Computed values

cubic europium difluoride; PBE+D3; bulk modulus K: 69 GPa [experiment: bulk modulus 64.4 GPa (fluorite, single crystal, 300 K, adiabatic, from single-crystal constants, ultrasonic pulse)]